Computed values

film of rock-salt erbium arsenide (100) on cubic ruthenium aluminide (110) / r2SCAN+rVV10 / work of separation (WoS): 2.44 J/m^2 / minimum atom–atom distance between film and substrate: 2.55 Å / contact potential difference Φ(ErAs) − Φ(RuAl): -0.75 eV
film of tetragonal titanium diantimonide (101) on cubic gallium arsenide (110) / r2SCAN+rVV10 (remark: this method failed a lab check: work of separation) / work of separation (WoS): 0.97 J/m^2
film of orthorhombic Nb3B4 (001) on orthorhombic yttrium fluoride (010) / r2SCAN+rVV10 (remark: this method failed a lab check: work of separation) / work of separation (WoS): 1.08 J/m^2
film of rhombohedral nickel(II) sulfide (11-20) on cubic iridium (111) / r2SCAN+rVV10 / work of separation (WoS): 2.50 J/m^2 / minimum atom–atom distance between film and substrate: 2.24 Å / contact potential difference Φ(NiS) − Φ(Ir): -0.283 eV